First-principles data

crystal, space group, method, result
Na2Hf2SnSe6, C2/m, r2SCAN+rVV10, unit-cell volume 560.3 Å³; number of formula units Z 2
Li2Mg4GeAs2, Imm2, DFT-r2SCAN, unit-cell volume 365.9 Å³; number of formula units Z 2
RbHf2Cl6, #162, PET-OMat-S (machine-learned potential), unit-cell volume 264.1 Å³; number of formula units Z 1
LuNbO3, P21, r2SCAN+rVV10, unit-cell volume 243.0 Å³; number of atoms in the cell 20; volume per atom 12.15 Å³